- Ag1 Ca3 Si3 (C2/m): r2SCAN plasma frequency 2.54 eV, rms Fermi velocity 5.18 ×10⁵ m/s, resistivity times mean free path 40.9 ×10⁻¹⁶ Ω m², lowest plasma frequency 1.20 eV, highest plasma frequency 3.42 eV, resistivity times mean free path along best axis 24.1 ×10⁻¹⁶ Ω m²
- Ag1 Sr2 Zn1 (Amm2): r2SCAN plasma frequency 3.85 eV, rms Fermi velocity 5.11 ×10⁵ m/s, resistivity times mean free path 19.6 ×10⁻¹⁶ Ω m², lowest plasma frequency 3.15 eV, highest plasma frequency 4.53 eV, resistivity times mean free path along best axis 15.3 ×10⁻¹⁶ Ω m²
- As2 Pd1 Y1 (P4/nmm): r2SCAN plasma frequency 4.35 eV, rms Fermi velocity 4.45 ×10⁵ m/s, resistivity times mean free path 13.5 ×10⁻¹⁶ Ω m², lowest plasma frequency 2.91 eV, highest plasma frequency 4.91 eV, resistivity times mean free path along best axis 10.8 ×10⁻¹⁶ Ω m²
- Lu1 Sn2 (Cmcm): r2SCAN plasma frequency 5.44 eV, rms Fermi velocity 8.65 ×10⁵ m/s, resistivity times mean free path 15.2 ×10⁻¹⁶ Ω m², lowest plasma frequency 4.70 eV, highest plasma frequency 6.28 eV, resistivity times mean free path along best axis 11.8 ×10⁻¹⁶ Ω m²
- Co1 P1 Pt1 (P4/nmm): r2SCAN plasma frequency 2.64 eV, rms Fermi velocity 3.63 ×10⁵ m/s, resistivity times mean free path 30.5 ×10⁻¹⁶ Ω m², lowest plasma frequency 2.57 eV, highest plasma frequency 2.76 eV, resistivity times mean free path along best axis 30.0 ×10⁻¹⁶ Ω m²
- Ag4 Au4 Te1 (I4/mmm): r2SCAN plasma frequency 5.40 eV, rms Fermi velocity 8.48 ×10⁵ m/s, resistivity times mean free path 15.0 ×10⁻¹⁶ Ω m², lowest plasma frequency 4.95 eV, highest plasma frequency 5.62 eV, resistivity times mean free path along best axis 14.2 ×10⁻¹⁶ Ω m²
- Sc8C3S4F (R-3m): r2SCAN plasma frequency 3.17 eV, rms Fermi velocity 4.48 ×10⁵ m/s, resistivity times mean free path 24.3 ×10⁻¹⁶ Ω m², lowest plasma frequency 3.07 eV, highest plasma frequency 3.35 eV, resistivity times mean free path along best axis 21.2 ×10⁻¹⁶ Ω m²
- RbMnNpS4 (P21/m): r2SCAN+rVV10 plasma frequency 0.44 eV, rms Fermi velocity 1.32 ×10⁵ m/s, resistivity times mean free path 370 ×10⁻¹⁶ Ω m², lowest plasma frequency 0.17 eV, highest plasma frequency 0.69 eV, resistivity times mean free path along best axis 172 ×10⁻¹⁶ Ω m²
- ZrTiAs (I4/mmm): r2SCAN plasma frequency 3.51 eV, rms Fermi velocity 4.33 ×10⁵ m/s, resistivity times mean free path 18.0 ×10⁻¹⁶ Ω m², lowest plasma frequency 1.89 eV, highest plasma frequency 4.08 eV, resistivity times mean free path along best axis 13.4 ×10⁻¹⁶ Ω m²
- Bi1 Ge2 La6 Se3 (C2/m): r2SCAN+rVV10 plasma frequency 2.63 eV, rms Fermi velocity 5.84 ×10⁵ m/s, resistivity times mean free path 42.1 ×10⁻¹⁶ Ω m², lowest plasma frequency 2.50 eV, highest plasma frequency 2.76 eV, resistivity times mean free path along best axis 38.0 ×10⁻¹⁶ Ω m²
- Co1 Ge1 Ni1 (Pnma): r2SCAN plasma frequency 1.81 eV, rms Fermi velocity 1.59 ×10⁵ m/s, resistivity times mean free path 26.3 ×10⁻¹⁶ Ω m², lowest plasma frequency 1.13 eV, highest plasma frequency 2.58 eV, resistivity times mean free path along best axis 14.0 ×10⁻¹⁶ Ω m²
- Tl2Cr2VSe6 (C2/m): r2SCAN plasma frequency 1.56 eV, rms Fermi velocity 2.83 ×10⁵ m/s, resistivity times mean free path 62.7 ×10⁻¹⁶ Ω m², lowest plasma frequency 1.26 eV, highest plasma frequency 1.74 eV, resistivity times mean free path along best axis 51.0 ×10⁻¹⁶ Ω m²